Calculated properties

formula	space group	system	functional	remark	result
rhombohedral BaGePtSr	R3m, No. 160	-	DFT (LDA)	-	DOS within ~0.2 eV of EF 0.627 states/eV per atom; avg. Fermi velocity vF 2.818 10⁵ m/s
ZnSe(110) on top of Lu2O3(110)	-	-	r2SCAN+rVV10 with HSE06 band edges	-	Ev(ZnSe) - Ev(Lu2O3) 1.56 eV; Ec(ZnSe) - Ec(Lu2O3) -1.82 eV
CaZrO3	Cmcm	-	DFT-r2SCAN	-	me*[010] 0.49 m_0; conduction-band effective mass along c 0.52 m_0; electron effective mass along a 2.4 m_0
rutile zinc fluoride(101) surface	P4_2/mnm, No. 136	F termination above Zn	DFT-r2SCAN	-	Δz of surface F (positive away from the slab center) -0.06 Å
rhombohedral Ag6Cl12In	R-3, No. 148	-	r2SCAN+rVV10	-	avg. Bader vol. (Ag) 18.8 Å3; avg. Bader vol. (In) 13.4 Å3; avg. Bader vol. (Cl) 26.5 Å3
orthorhombic CdGeTe2	Pnma, No. 62	-	r2SCAN+rVV10	-	crystallographic density Dx 5.60 g/cm3; energy above the lowest-energy combination of other phases 91 meV/atom; cohesive energy 2.79 eV per atom
monoclinic C13H10BF2N3	Cc, No. 9	-	r2SCAN+rVV10	-	principal component of the electric field gradient at the boron site 0.41 ×10²¹ V/m²; asymmetry parameter of the electric field gradient at B 0.90; modulus of the boron nuclear quadrupole coupling e²Qq/h 0.398 MHz; B NQR frequency ν_NQR (highest line) 0.224 MHz
orthorhombic CuGa4PdSc2	Amm2, No. 38	-	DFT-r2SCAN	metallic, and in good metals electrons carry most of the heat	Wiedemann–Franz electronic thermal conductivity at 300 K 26 W/(m K); K/G 1.74; speed of sound (longitudinal) 5.39 km s⁻¹; vt 3.08 km s⁻¹; average speed of sound 3.42 km s⁻¹; Debye characteristic temperature 401 K; lower limit of lattice thermal conductivity 1.0 W/(m K)
rhombohedral NaMnCl3 (sodium manganese trichloride)	R-3, No. 148	-	DFT-r2SCAN	without LO-TO splitting	highest phonon wavenumber at q = 0 (without LO–TO splitting) 242 cm⁻¹
monoclinic LaLiO2	P2_1/c, No. 14	-	DFT-r2SCAN	-	high-frequency dielectric constant ε∞ 4.14; lattice contribution to the permittivity ε_latt 16.2; n 2.04; optical anisotropy Δn 0.022; reflectance in the transparent region below the gap 0.116; electronic dipole polarizability 6.40 Å³ per formula unit
B2 CaCd	Pm-3m, No. 221	-	DFT-r2SCAN	-	formation energy from the elements -0.4 eV per atom
triclinic C6H2B2Cl2Se4	P-1, No. 2	-	r2SCAN+D4	-	formation energy from the elements -0.1 eV per atom
K2Mg(CO3)2	R-3m	-	revTPSS	-	calculated band gap 4.4 eV
monoclinic AuSb	Cm, No. 8	-	DFT-r2SCAN	-	400–700 nm absorption cross section per volume of a sphere in water in the small-particle limit 6.5 μm²/μm³; 700–1350 nm absorption cross section per volume of a sphere in water in the small-particle limit 1.6 μm²/μm³
monoclinic As2Se3 (arsenic triselenide)	C2/m, No. 12	-	r2SCAN+D3(BJ)	-	wavenumber of the lowest-lying optical phonon at the Brillouin zone centre (negative if imaginary) 45.21 cm⁻¹
orthorhombic CoCuRhTi	Pmmm, No. 47	-	DFT-r2SCAN	-	V/N 13 Å³ per atom